DFT results

Calculations on a (11-20) slab of rhombohedral Cu2NiPd (R-3m) (7.8 Å film) with HSE (remark: doubtful) yield an electron work function of 4.4 eV.
Calculations on monoclinic Ca3Rh2Sr2 (C2/m) with r²SCAN yield an interband contribution to ε2 at 3 eV of 8.9 and an interband contribution to ε2 at 5 eV of 2.2.
Calculations on a (0 0 1) slab of orthorhombic AlBiO3 (Pcca) with r2SCAN+rVV10 yield a specific surface energy of 0.9 J/m².
With r²SCAN, we obtain for orthorhombic Mn2NiP2V (Pmc2_1) a mass density of 6.37 g/cm³, an energy relative to competing phases of 16 meV per atom, an atomisation energy per atom of 4.44 eV/atom and a total DOS at the Fermi energy of 0.14 per eV per atom.
With r2SCAN+rVV10, we obtain for C16H20ClNO2 (P-1) a formation energy relative to the convex hull of 171 meV per atom, an atomisation energy per atom of 4.74 eV/atom and a mass density of 1.43 g/cm³.
With r²SCAN, we obtain for monoclinic Ca2Co2Ga3 (C2/m) a ΔHf of -0.3 eV/atom.
With r²SCAN, we obtain for a dilute solid solution of tantalum in cubic TiW7 (Im-3m) (remark: it replaces Ti) a heat of solution ΔH_sol at the solubility limit of -0.07 eV and a volume change of 2.3 Å³ per solute atom.
With r²SCAN, we obtain for Hf2ZrTi3N6 (C2/m) a principal EFG component Vzz at the Hf site of -0.99 ×10²¹ V/m², an electric field gradient asymmetry η at the hafnium nucleus of 0.25, a magnitude of CQ(Hf) of 80.4 MHz, a highest Hf NQR frequency of 17.1 MHz, a principal EFG component Vzz at the Zr site of 0.13 ×10²¹ V/m² and an electric field gradient asymmetry η at the zirconium nucleus of 0.67.
Calculations on cubic InLiMg6S8 (Fm-3m) with r²SCAN yield a calculated bandgap of 2.4 eV.
With r²SCAN, we obtain for SrNiGe2 (Cmcm) a lightness (L*) of 70, an a* value of 5, a b* coordinate in CIELAB colour space of 3 and a CIELAB chroma of 6.
Calculations on catamarcaite Cu6GeS8W (at 600 K) with r²SCAN yield a κL along a in a single 100 nm grain of 1.6 W/mK, an intragrain lattice thermal conductivity along b for a grain size of 100 nm of 1.6 W/mK and a phonon thermal conductivity in the c direction inside one 100 nm grain of 1.4 W/mK.
Calculations on n-type carriers in monoclinic MoO7SeZn2 (P2_1) with HSE06 + SOC yield a Seebeck coefficient α for a doping density of 1e+18/cm³ at 900 K of -803 μV/K, a Seebeck coefficient α for a doping density of 1e+19/cm³ at 900 K of -605 μV/K, a Seebeck coefficient α for a doping density of 1e+20/cm³ at 900 K of -406 μV/K and a Seebeck coefficient α for a doping density of 1e+21/cm³ at 900 K of -208 μV/K.